{"compound": "Ag6Cu3F14", "space_group": "P3, trigonal", "method": "HSE06", "calculated band gap in one spin channel [eV]": 3.76}